Simulation summary

Q: What does r2SCAN give for BaGa2O4 [I-4]?
A: The unit cell volume is 231.4 Å³ and the number of formula units Z is 2.

Task: estimate the PBEsol result for orthorhombic CuAu5In2 [Pmm2, #25].
Answer: cell volume V 138.3 Å³, number of formula units Z 1 and volume per atom 17.29 Å³